{"formula": "CSO3ClF3", "sg": "P2_1/c, No. 14", "xc": "r2SCAN+rVV10", "m_e* (DOS) [m₀]": 7.3, "300 K effective density of conduction-band states N_C [cm^-3]": 4.9e+20, "splitting between the lowest and second-lowest conduction bands [eV]": 0.00, "m_h* [m₀]": 4.8, "hole DOS effective mass [m₀]": 10, "effective density of states for holes at T = 300 K [cm^-3]": 8.3e+20}
{"formula": "TiAlLa3S7", "sg": "P6_3, No. 173", "xc": "r2SCAN meta-GGA", "m_e* (DOS) [m₀]": 4.5, "300 K effective density of conduction-band states N_C [cm^-3]": 2.4e+20, "ΔE to next CB (same spin) [eV]": 0.47, "absolute energy difference between the majority- and minority-spin conduction band edges [eV]": 0.26, "m_h* [m₀]": 1.9, "hole DOS effective mass [m₀]": 4.7}
{"formula": "4H-MnBaO3", "sg": "P6_3/mmc, No. 194", "xc": "r2SCAN+U", "m_e* (DOS) [m₀]": 3.3, "300 K effective density of conduction-band states N_C [cm^-3]": 1.5e+20, "ΔE to next CB (same spin) [eV]": 0.00, "m_h* [m₀]": 2.9, "hole DOS effective mass [m₀]": 2.5, "effective density of states for holes at T = 300 K [cm^-3]": 1e+20}
{"formula": "C10H16N10OS2", "sg": "P-1, No. 2", "xc": "r2SCAN+rVV10", "m_e* (DOS) [m₀]": 5.0, "300 K effective density of conduction-band states N_C [cm^-3]": 2.8e+20, "splitting between the lowest and second-lowest conduction bands [eV]": 0.00, "m_h* [m₀]": 14, "hole DOS effective mass [m₀]": 8.5, "effective density of states for holes at T = 300 K [cm^-3]": 6.2e+20}
{"formula": "Ba2Tl2S3", "sg": "C2/m, No. 12", "xc": "r2SCAN+rVV10", "m_e* (DOS) [m₀]": 0.78, "300 K effective density of conduction-band states N_C [cm^-3]": 1.7e+19, "splitting between the lowest and second-lowest conduction bands [eV]": 0.64, "m_h* [m₀]": 0.58, "hole DOS effective mass [m₀]": 0.67, "effective density of states for holes at T = 300 K [cm^-3]": 1.4e+19}
{"formula": "Zn2OS", "sg": "I-42d, No. 122", "xc": "r2SCAN meta-GGA", "m_e* (DOS) [m₀]": 0.19, "300 K effective density of conduction-band states N_C [cm^-3]": 2.1e+18, "splitting between the lowest and second-lowest conduction bands [eV]": 2.36, "m_h* [m₀]": 1.3, "hole DOS effective mass [m₀]": 1.6, "effective density of states for holes at T = 300 K [cm^-3]": 5.1e+19}
{"formula": "LaPaGe2O8", "sg": "I-4m2", "xc": "r2SCAN meta-GGA", "m_e* (DOS) [m₀]": 31, "300 K effective density of conduction-band states N_C [cm^-3]": 4.2e+21, "splitting between the lowest and second-lowest conduction bands [eV]": 0.01, "m_h* [m₀]": 1.1, "hole DOS effective mass [m₀]": 4.9, "effective density of states for holes at T = 300 K [cm^-3]": 2.7e+20}
{"formula": "AlGa3Br6", "sg": "Cmc2_1, No. 36", "xc": "r2SCAN+rVV10", "m_e* (DOS) [m₀]": 0.97, "300 K effective density of conduction-band states N_C [cm^-3]": 2.4e+19, "splitting between the lowest and second-lowest conduction bands [eV]": 0.09, "m_h* [m₀]": 3.5, "hole DOS effective mass [m₀]": 6.9, "effective density of states for holes at T = 300 K [cm^-3]": 4.6e+20}
{"formula": "NpHgTlBr6", "sg": "P312, No. 149", "xc": "r2SCAN+rVV10", "m_e* (DOS) [m₀]": 1.7, "300 K effective density of conduction-band states N_C [cm^-3]": 5.5e+19, "ΔE to next CB (same spin) [eV]": 0.24, "m_h* [m₀]": 31, "hole DOS effective mass [m₀]": 14, "effective density of states for holes at T = 300 K [cm^-3]": 1.3e+21}
{"formula": "SrCa3Ge2", "sg": "Pmc21", "xc": "r2SCAN meta-GGA", "m_e* (DOS) [m₀]": 0.38, "300 K effective density of conduction-band states N_C [cm^-3]": 5.8e+18, "splitting between the lowest and second-lowest conduction bands [eV]": 0.65, "m_h* [m₀]": 0.62, "hole DOS effective mass [m₀]": 1.3, "effective density of states for holes at T = 300 K [cm^-3]": 3.6e+19}
{"formula": "KCd2IO6", "sg": "R3", "xc": "r2SCAN meta-GGA", "m_e* (DOS) [m₀]": 0.34, "300 K effective density of conduction-band states N_C [cm^-3]": 4.9e+18, "splitting between the lowest and second-lowest conduction bands [eV]": 3.50, "m_h* [m₀]": 15, "hole DOS effective mass [m₀]": 25, "effective density of states for holes at T = 300 K [cm^-3]": 3.1e+21}
{"formula": "FrNb(AsO4)2", "sg": "C2/m", "xc": "r2SCAN meta-GGA", "m_e* (DOS) [m₀]": 2.4, "300 K effective density of conduction-band states N_C [cm^-3]": 9.6e+19, "splitting between the lowest and second-lowest conduction bands [eV]": 0.50, "m_h* [m₀]": 5.4, "hole DOS effective mass [m₀]": 6.0, "effective density of states for holes at T = 300 K [cm^-3]": 3.7e+20}
{"formula": "Cu7TlS4", "sg": "P4/n, No. 85", "xc": "r2SCAN meta-GGA", "m_e* (DOS) [m₀]": 0.35, "300 K effective density of conduction-band states N_C [cm^-3]": 5.3e+18, "splitting between the lowest and second-lowest conduction bands [eV]": 0.22, "m_h* [m₀]": 1.2, "hole DOS effective mass [m₀]": 4.6, "effective density of states for holes at T = 300 K [cm^-3]": 2.5e+20}
{"formula": "CaMg2S3", "sg": "P-3m1", "xc": "r2SCAN meta-GGA", "m_e* (DOS) [m₀]": 1.2, "300 K effective density of conduction-band states N_C [cm^-3]": 3.5e+19, "splitting between the lowest and second-lowest conduction bands [eV]": 0.74, "m_h* [m₀]": 0.82, "hole DOS effective mass [m₀]": 0.98, "effective density of states for holes at T = 300 K [cm^-3]": 2.4e+19}
{"formula": "In2Ra3O5Br2", "sg": "I4/mmm, No. 139", "xc": "r2SCAN meta-GGA", "m_e* (DOS) [m₀]": 0.27, "300 K effective density of conduction-band states N_C [cm^-3]": 3.5e+18, "splitting between the lowest and second-lowest conduction bands [eV]": 1.06, "m_h* [m₀]": 0.94, "hole DOS effective mass [m₀]": 2.4, "effective density of states for holes at T = 300 K [cm^-3]": 9.3e+19}
{"formula": "VMn2O4", "sg": "Cm, No. 8", "xc": "r2SCAN+U", "m_e* (DOS) [m₀]": 3.3, "300 K effective density of conduction-band states N_C [cm^-3]": 1.5e+20, "ΔE to next CB (same spin) [eV]": 0.34, "absolute energy difference between the majority- and minority-spin conduction band edges [eV]": 1.81, "m_h* [m₀]": 4.3, "hole DOS effective mass [m₀]": 3.0}
{"formula": "Rh2BaO4", "sg": "Pmmn, No. 59", "xc": "r2SCAN meta-GGA", "m_e* (DOS) [m₀]": 1.3, "300 K effective density of conduction-band states N_C [cm^-3]": 3.6e+19, "splitting between the lowest and second-lowest conduction bands [eV]": 0.07, "m_h* [m₀]": 7.4, "hole DOS effective mass [m₀]": 14, "effective density of states for holes at T = 300 K [cm^-3]": 1.3e+21}
{"formula": "HgK2CsCl5", "sg": "Immm, No. 71", "xc": "r2SCAN+rVV10", "m_e* (DOS) [m₀]": 0.76, "300 K effective density of conduction-band states N_C [cm^-3]": 1.7e+19, "splitting between the lowest and second-lowest conduction bands [eV]": 2.77, "m_h* [m₀]": 1.2, "hole DOS effective mass [m₀]": 3.4, "effective density of states for holes at T = 300 K [cm^-3]": 1.6e+20}
{"formula": "Ge2OF2", "sg": "C2/m, No. 12", "xc": "r2SCAN+rVV10", "m_e* (DOS) [m₀]": 2.8, "300 K effective density of conduction-band states N_C [cm^-3]": 1.1e+20, "splitting between the lowest and second-lowest conduction bands [eV]": 0.22, "m_h* [m₀]": 1.1, "hole DOS effective mass [m₀]": 2.6, "effective density of states for holes at T = 300 K [cm^-3]": 1.1e+20}
{"formula": "BaSiS3", "sg": "C2/c, No. 15", "xc": "r2SCAN+rVV10", "m_e* (DOS) [m₀]": 2.1, "300 K effective density of conduction-band states N_C [cm^-3]": 7.7e+19, "splitting between the lowest and second-lowest conduction bands [eV]": 0.28, "m_h* [m₀]": 1.7, "hole DOS effective mass [m₀]": 2.6, "effective density of states for holes at T = 300 K [cm^-3]": 1.1e+20}
{"formula": "Rb2CmF6", "sg": "P-62m, No. 189", "xc": "r2SCAN meta-GGA", "m_e* (DOS) [m₀]": 18, "300 K effective density of conduction-band states N_C [cm^-3]": 1.9e+21, "absolute energy difference between the majority- and minority-spin conduction band edges [eV]": 3.04, "m_h* [m₀]": 19, "hole DOS effective mass [m₀]": 12, "effective density of states for holes at T = 300 K [cm^-3]": 1.1e+21}
{"formula": "Fe21O23", "sg": "P1, No. 1", "xc": "r2SCAN+U", "m_e* (DOS) [m₀]": 19, "300 K effective density of conduction-band states N_C [cm^-3]": 2e+21, "ΔE to next CB (same spin) [eV]": 0.03, "hole DOS effective mass [m₀]": 17, "effective density of states for holes at T = 300 K [cm^-3]": 1.7e+21, "valence-band separation E_v1 − E_v2 within the VBM spin channel [eV]": 0.02}
{"formula": "AuAgY2O4", "sg": "P-6m2, No. 187", "xc": "r2SCAN meta-GGA", "m_e* (DOS) [m₀]": 0.92, "300 K effective density of conduction-band states N_C [cm^-3]": 2.2e+19, "splitting between the lowest and second-lowest conduction bands [eV]": 1.26, "m_h* [m₀]": 1.3, "hole DOS effective mass [m₀]": 9.4, "effective density of states for holes at T = 300 K [cm^-3]": 7.2e+20}
{"formula": "C13H10I2N2O", "sg": "C2/c, No. 15", "xc": "r2SCAN+rVV10", "m_e* (DOS) [m₀]": 2.5, "300 K effective density of conduction-band states N_C [cm^-3]": 1e+20, "splitting between the lowest and second-lowest conduction bands [eV]": 0.08, "m_h* [m₀]": 3.5, "hole DOS effective mass [m₀]": 9.9, "effective density of states for holes at T = 300 K [cm^-3]": 7.8e+20}